Computed values

Pt2InSb [Pmmn] / r2SCAN / cell volume V (Z = 2): 163.4 Å³ / volume per atom: 20.43 Å³
LaLuO3 [R-3c] / SevenNet-0+D3(BJ) (machine-learned potential) / cell volume V (hexagonal axes): 435.9 Å³ / number of formula units Z: 6
orthorhombic RuAgCu₂ [Pmm2, #25] / mBEEF / cell volume V: 53.97 Å³ / number of formula units Z: 1
2H-tin(IV) sulfide [P3̄m1, #164] / PBE+D3(BJ) / cell volume V: 67.70 Å³ / number of formula units Z: 1 / volume per atom: 22.57 Å³